Simulation summary

A silicon monovacancy (V_Si) in BaSi4O9 (#188) (Wyckoff position 6k (0.45, 0.03, 0.25)) was studied in r2SCAN with HSE06 band edges, where its (-/2-) charge transition level above the VBM equals 3.03 eV, its (-/2-) charge transition level below the CBM equals 3.16 eV, its (2-/4-) charge transition level above the VBM equals 3.54 eV and its (2-/4-) charge transition level below the CBM equals 2.65 eV.

NaBaLaCl6 (#143) was studied in GGA-PBEsol, where its atomic volume equals 25.2 Å³ per atom.